1. Be2MgSrH8 in P-3: r2SCAN+rVV10 cell volume 119.0 Å³, number of formula units Z 1, volume per atom 9.920 Å³
2. ZnCdSSe in R3m: Stillinger-Weber (force field) cell volume (hexagonal axes) 283.2 Å³, number of formula units Z 3